Computed values

[RPBE] ordered InP0.5As0.5 (P-4m2): unit cell volume (4 atoms) = 115.6 Å³
[r2SCAN+U] RbMnVO4 (P63): unit-cell volume (Z = 2) = 252.1 Å³
[r2SCAN+U] Li2FeSiO4 (P4/nmm): cell volume (Z = 2) = 179.5 Å³
[WC] SrPbS2 (P4/mmm): conventional cell volume = 105.8 Å³, number of atoms in the cell = 4
[rigid-ion Morse (force field)] Sr2MgSn2O7 (P-421m): cell volume V = 423.4 Å³, number of formula units Z = 2, volume per atom = 17.64 Å³
[vdW-DF3-opt2] SrLaPt2As2 (P-3m1): volume of the conventional unit cell = 137.8 Å³, number of atoms in the cell = 6, volume per atom = 22.97 Å³
[PET-OMat-S (machine-learned potential)] MnFe2Al3 (P2/m): cell volume V (Z = 1) = 73.10 Å³
[DFT (r2SCAN)] Mg2AuZn (Fm-3m): volume of the unit cell (16 atoms) = 276.5 Å³
[MACE-MPA-0 (machine-learned potential)] Hf3TiO8 (P2/m): unit cell volume = 146.5 Å³, number of formula units Z = 1, volume per atom = 12.21 Å³
[DFT-PBEsol] WAlS4 (Cmmm): unit cell volume (Z = 2) = 223.0 Å³, volume per atom = 18.59 Å³
[DFT (LDA)] Hf2CN (Pmmn): cell volume V (8 atoms) = 92.64 Å³
[DFT (r2SCAN)] In2Ga5P6Sb (R3m): unit-cell volume (hexagonal axes, Z = 3) = 963.0 Å³
[DFT-PBE] GaSc3O6 (R-3): volume of the unit cell (hexagonal axes, Z = 3) = 360.8 Å³
[DFT (r2SCAN)] thallium(I) orthoborate (Tl3BO3) (P63/m): unit-cell volume (14 atoms) = 281.1 Å³, volume per atom = 20.08 Å³
[DFT-PBEsol] SbIn (C2/m): cell volume V = 105.2 Å³, number of atoms in the cell = 4
[r2SCAN+D3(BJ)-ATM] Cs2ZrBrI5 (I4mm): volume of the unit cell = 776.6 Å³, number of atoms in the cell = 18
[DFT-PBEsol] TaRuCoAl (P4mm): volume of the conventional unit cell (Z = 1) = 54.50 Å³
[revPBE] RhSn2 (I4/mcm): volume of the unit cell (12 atoms) = 247.0 Å³
[DFT-PBEsol] Bi2Ge2O7 (C2/m): volume of the conventional unit cell (22 atoms) = 326.8 Å³
[SevenNet-l3i5 (machine-learned potential)] Nb2Pd (P4/nmm): unit-cell volume = 104.5 Å³, number of atoms in the cell = 6
[DFT (r2SCAN)] ZnBe3Se4 (P-43m): cell volume V = 148.3 Å³, number of formula units Z = 1
[PET-MAD-S 1.6 (machine-learned potential)] La2ZnCd (Pmm2): cell volume V = 111.3 Å³, number of formula units Z = 1, volume per atom = 27.82 Å³
[revPBE+D3(BJ)] MgGeP2 (I-42d): unit cell volume = 343.6 Å³, number of atoms in the cell = 16, volume per atom = 21.47 Å³
[DFT-PBE] SrGa4As4 (P-3m1): conventional cell volume (Z = 1) = 221.8 Å³